Calculated properties

According to r2SCAN+U, tetragonal CrPaGe2O8 (I-4m2, no. 119) has a Vzz at the Cr nucleus of 4.81 ×10²¹ V/m², a (Vxx − Vyy)/Vzz at the Cr site of 0.00, a magnitude of CQ(Cr) of 17.4 MHz and a position of the highest-frequency peak in the chromium NQR spectrum of 8.72 MHz.
At the r2SCAN level, the Al 2p XPS peak of monoclinic InAl2Sb3 (Cc, no. 9) (reference: aluminium, in space group 225) shows a core-level-to-VBM binding energy difference of 72.92 eV, a core-level binding energy shift of 0.22 eV, an initial-state core-level shift of -0.15 eV and a final-state part of the XPS binding energy shift of 0.36 eV.
According to r2SCAN, monoclinic Ba10SrCa6 (C2/m, no. 12) has a ⟨V_Bader⟩(Ba) of 52.1 Å3, a ⟨V_Bader⟩(Sr) of 50.8 Å3 and a ⟨V_Bader⟩(Ca) of 70.2 Å3.
At the PBEsol+SOC level, tetragonal U2SbN2 (I4/mmm, no. 139) shows a near-Fermi-level density of states (DOS, window half-width ≈ 0.2 eV) of 1.684 states/eV per atom, a largest single-site spin moment (m_max) of 1.179 Bohr magnetons and a maximum on-site orbital magnetic moment (absolute value) of 1.503 Bohr magnetons.
At the r2SCAN level, β-Ge3N4 (P6_3/m, no. 176) shows a conduction band edge slope dE_c/dT at 300 K with fixed lattice parameters of -0.22 meV/K, a conduction band edge shift due to zero-point motion in a fixed cell of -124 meV and a CB edge energy shift ΔEc at 300 K excluding lattice expansion of -163 meV.
At the r2SCAN level, tetragonal Fe4CoNi15 (P4/mmm, no. 123) (uniaxially strained by -1% along [110]) shows a magnetic moment per atom of 1.28 μB/atom.
At the r2SCAN level, tetragonal Ca2TaPt4Ga3 (P-4m2, no. 115) shows an elastic constant C11 of 146 GPa, an elastic constant C12 of 105 GPa, an elastic constant C13 of 116 GPa, an elastic constant C33 of 195 GPa, an elastic constant C44 of 46.4 GPa and an elastic constant C66 of 56.5 GPa.
At the HSE06 with spin–orbit coupling level, holes in KBS2 (R-3c) shows a thermopower at 600 K for a doping level of 1e+18 cm⁻³ of 637 μV/K, a thermopower at 600 K for a doping level of 1e+19 cm⁻³ of 439 μV/K, a thermopower at 600 K for a doping level of 1e+20 cm⁻³ of 246 μV/K and a thermopower at 600 K for a doping level of 1e+21 cm⁻³ of 83 μV/K.
According to r2SCAN, tetragonal Fe6GaGe (P4/mmm, no. 123) has a compression modulus of 160 GPa.
According to r2SCAN, monoclinic Pd4AgTe (P2_1/m, no. 11) has a free-carrier plasma energy without interband screening of 3.66 eV, a minimum unscreened plasma energy over polarizations of 3.08 eV, a −Re(ε)/Im(ε) at a wavelength of 633 nm of 0.32, a solar absorptance of an opaque sample of 39 %, a visible transmittance T_vis at a film thickness of 10 nm of 28 % and a hyperbolic bandwidth of 0.00 eV.
According to r2SCAN, tetragonal Cd3BeS4 (I-42m, no. 121) has a pressure coefficient of the band gap dE_g/dP of 43.6 meV/GPa, a calculated volumetric deformation potential of the energy gap of -2.97 eV, a calculated rate of change of the minimum vertical gap with the natural logarithm of volume of -2.97 eV and a K of 68.2 GPa.
At the HSE06 level, a cadmium substitutional on gallium (site 3 of 5) in triclinic Rh3Ga5 (P-1, no. 2) (substitution level 1/20) shows a near-Fermi-level density of states (DOS, window half-width ≈ 0.4 eV) of 0.173 states/eV per atom.